DFT-r2SCAN predicts that AuBa2In2 (Amm2) has a states at the Fermi level per eV per atom of its element (Ba 5d) of 0.52, a states at the Fermi level per eV per atom of its element (Au 5d) of 0.065, a states at the Fermi level per eV per atom of its element (In 5s) of 0.027 and a states at the Fermi level per eV per atom of its element (In 5p) of 0.78. r2SCAN+rVV10 predicts that SbVW (I4/mmm) has a states at the Fermi level per eV per atom of its element (V 3d) of 0.74, a states at the Fermi level per eV per atom of its element (W 5d) of 0.21, a states at the Fermi level per eV per atom of its element (Sb 5s) of 0.041 and a states at the Fermi level per eV per atom of its element (Sb 5p) of 0.12. DFT-r2SCAN gives CuGeZr (Pnma) a states at the Fermi level per eV per atom of its element (Zr 4d) of 0.86, a states at the Fermi level per eV per atom of its element (Cu 3d) of 0.10, a states at the Fermi level per eV per atom of its element (Ge 4s) of 0.008 and a states at the Fermi level per eV per atom of its element (Ge 4p) of 0.11. DFT-r2SCAN predicts that Cu4MgSr2Zn3 (P-4m2) has a states at the Fermi level per eV per atom of its element (Sr 4d) of 0.65, a states at the Fermi level per eV per atom of its element (Cu 3d) of 0.062 and a states at the Fermi level per eV per atom of its element (Zn 3d) of 0.006. DFT-r2SCAN predicts that Ag2Al7Y3 (R-3m) has a states at the Fermi level per eV per atom of its element (Y 4d) of 0.76, a states at the Fermi level per eV per atom of its element (Ag 4d) of 0.037 and a states at the Fermi level per eV per atom of its element (Al 3p) of 0.20. DFT-r2SCAN predicts that LaAuIn5 (P4/mmm) has a states at the Fermi level per eV per atom of its element (La 5d) of 0.43, a states at the Fermi level per eV per atom of its element (La 4f) of 0.18, a states at the Fermi level per eV per atom of its element (Au 5d) of 0.098, a states at the Fermi level per eV per atom of its element (In 5s) of 0.10 and a states at the Fermi level per eV per atom of its element (In 5p) of 0.29. DFT-r2SCAN predicts that Ni9ScV2 (P4/mmm) has a states at the Fermi level per eV per atom of its element (Sc 3d) of 0.12, a states at the Fermi level per eV per atom of its element (V 3d) of 2.31 and a states at the Fermi level per eV per atom of its element (Ni 3d) of 0.42. DFT-r2SCAN gives ordered Sr0.5Ca0.5Al2 (F-43m) a states at the Fermi level per eV per atom of its element (Sr 4d) of 0.43, a states at the Fermi level per eV per atom of its element (Ca 3d) of 0.38 and a states at the Fermi level per eV per atom of its element (Al 3p) of 0.35.